Computed values

When cubic ScTiNi$_{4}$ [#216] is calculated with r²SCAN, the interband part of Im ε(ω) at a photon energy of 0.5 eV is 107, the interband part of Im ε(ω) at a photon energy of 0.75 eV is 57, the interband part of Im ε(ω) at a photon energy of 1 eV is 47, the interband part of Im ε(ω) at a photon energy of 1.25 eV is 71, the interband part of Im ε(ω) at a photon energy of 1.5 eV is 54 and the interband part of Im ε(ω) at a photon energy of 2 eV is 19.

When orthorhombic ZrTaW [#74] is calculated with r²SCAN, the formation energy per atom is -0.06 eV per atom.

We ran r²SCAN on tetragonal Ca$_{2}$Pd$_{4}$As$_{3}$P [#115] and found that its N(E$_{F}$) is 0.42 per eV per atom.

We ran r²SCAN on orthorhombic Cs$_{4}$Mg$_{3}$H$_{10}$ [#64] and found that its formation energy per atom is -0.35 eV per atom.

When tetragonal Co$_{2}$RhAl$_{3}$ [#123] is calculated with r²SCAN, the Co–Al nearest-neighbor distance is 2.47 Å and the Rh–Al nearest-neighbor distance is 2.56 Å.

When CeAu4Cd2 [I4/mmm] is calculated with r²SCAN, the volume scaling exponent of the magnetic moment is 0.38 and the bulk modulus (K) is 103 GPa.

When rhombohedral FrK$_{2}$Cu$_{3}$As$_{2}$ [#166] is calculated with r2SCAN+rVV10, the average net Bader charge per Fr atom is 0.70 e, the average net Bader charge per K atom is 0.76 e, the average net Bader charge per Cu atom is -0.04 e and the average net Bader charge per As atom is -1.04 e.

When orthorhombic Y$_{2}$GaSe [#63] (temperature: 300, grain: 1) is calculated with Boltzmann equation in the hybrid HSE06, the average phonon linewidth-to-frequency ratio at 300 K from the Boltzmann transport equation with HSE06 is 0.58 % and the coherence fraction κ$_{C}$/κ$_{L}$ at 300 K (HSE06, BTE) is 2.56 %.

We ran r2SCAN with HSE06 band edges on Mg on the La site in rhombohedral La$_{6}$MoO$_{12}$ [#148] (at the allowed chemical potentials that minimize its formation energy) and found that its formation energy with the Fermi level at midgap is 1.53 eV.

We ran r²SCAN on tetragonal Mg$_{3}$Pd$_{12}$Cu [#123] and found that its interband part of Im ε(ω) at a photon energy of 0.5 eV is 85, its interband part of Im ε(ω) at a photon energy of 0.75 eV is 54, its interband part of Im ε(ω) at a photon energy of 1 eV is 29, its interband part of Im ε(ω) at a photon energy of 1.25 eV is 22, its interband part of Im ε(ω) at a photon energy of 1.5 eV is 20 and its interband part of Im ε(ω) at a photon energy of 2 eV is 15.

When monoclinic Ag$_{2}$SiTe$_{3}$ [#9] is calculated with HSE06 with spin–orbit coupling, the undoped thermopower at 600 K with ∇T along the direction of best electrical conduction is -266 μV/K, the undoped thermopower at 900 K with ∇T along the direction of best electrical conduction is -145 μV/K, the intrinsic Seebeck coefficient along the second most conductive axis at 600 K is -575 μV/K, the intrinsic Seebeck coefficient along the second most conductive axis at 900 K is -317 μV/K, the Seebeck coefficient α without doping (third most conductive axis, T = 600 K) is -431 μV/K and the Seebeck coefficient α without doping (third most conductive axis, T = 900 K) is -180 μV/K.

We ran RPBE on the (001) facet of tetragonal Mn$_{9}$Cu$_{2}$Al$_{5}$ [#99] (slab: large) and found that its H adsorption energy (RPBE) is -0.17 eV, its N adsorption energy (RPBE) is -0.79 eV and its ΔE_H* − ΔE_N* (RPBE) is 0.63 eV.